Compound & Symmetry & System & Method & Remark & Result \\
\hline
C$_{8}$H$_{24}$AsGaSi$_{2}$ & P$\bar{1}$, No. 2 & - & r²SCAN+rVV10 & - & heat of formation -0.21 eV/atom \\
TiVMoMn & P4mm, No. 99 & - & r²SCAN & - & abs. cross section per particle volume (small sphere in water, 400–700 nm) 11 μm²/μm³; abs. cross section per particle volume (small sphere in water, 700–1350 nm) 3.7 μm²/μm³ \\
TbRhIn5 & P4/mmm & (100) surface, ending in 3 In over TbRhIn2 & r²SCAN & - & work function Φ 4.42 eV \\
Zr$_{4}$PdC$_{2}$ & Cmcm, No. 63 & - & r²SCAN & - & 44 component of the elastic stiffness tensor in Voigt notation 81.3 GPa; 55 component of the elastic stiffness tensor in Voigt notation 90.5 GPa; 66 component of the elastic stiffness tensor in Voigt notation 106 GPa \\
RbAuUSe$_{3}$ & Cmcm, No. 63 & - & r²SCAN+rVV10 & - & mean Bader charge on rubidium atoms 0.81 e; mean Bader charge on gold atoms -0.19 e; mean Bader charge on uranium atoms 1.96 e; mean Bader charge on selenium atoms -0.86 e \\
LaCoInO5 & P21/c & - & r²SCAN+U & - & theoretical density 6.75 g cm⁻³; energy above the lowest-energy combination of other phases 83 meV/atom \\
Ba$_{2}$Ge & Pnma, No. 62 & - & r²SCAN & - & B 23.4 GPa \\
Co$_{2}$(OH)$_{3}$Br & C2/m, No. 12 & - & r²SCAN+U & - & net magnetization 0.34 T \\
Pt$_{2}$Ag$_{3}$ & I4/mmm, No. 139 & - & r²SCAN & - & bulk modulus B 156 GPa \\
TiTaNbC$_{3}$ & P3m1, No. 156 & - & HSE & - & DOS near E$_{F}$ (about ±0.4 eV) 0.254 states/eV per atom \\
RaMnP2O7 & P-1 & - & r²SCAN+U & - & magnetic moment 0.00 μB/atom \\
La2YMg3 & P4/mmm & - & r²SCAN & - & 11 component of the elastic stiffness tensor in Voigt notation 47.1 GPa; 12 component of the elastic stiffness tensor in Voigt notation 31.7 GPa; 13 component of the elastic stiffness tensor in Voigt notation 31.0 GPa; 33 component of the elastic stiffness tensor in Voigt notation 48.1 GPa; 44 component of the elastic stiffness tensor in Voigt notation 37.3 GPa; 66 component of the elastic stiffness tensor in Voigt notation 40.2 GPa \\
YCr$_{3}$(BO$_{3}$)$_{4}$ & R32, No. 155 & - & r²SCAN+U & - & heat of formation -2.77 eV/atom \\
Cu2In2STeSe2 & C2 & - & r²SCAN & doubtful: the gap is so narrow that the bands may be inverted & directionally averaged hole effective mass (harmonic mean) 0.356 mₑ \\
MgLa2HfO6 & R-3 & - & SevenNet-l3i5 (machine-learned potential) & - & min. optical phonon freq. at Γ (imag. as negative) -40.63 cm⁻¹ \\
Bi$_{2}$NiRhO$_{8}$ & P2/m, No. 10 & - & r²SCAN+U & - & density of states at the Fermi level 0.16 per eV per atom \\